First-principles data

| Formula | Symmetry | Functional | Volume of the conventional unit cell [Å³] | Number of formula units Z |
|---|---|---|---|---|
| IrTeCl | Pmn21, No. 31 | r2SCAN+D4 | 137.7 | 2 |